First-principles data

Compound  Symmetry  Case  Theory  Work function [eV]
Ni2Pd3  P4/nmm  (102) surface  DFT (PBEsol)  4.93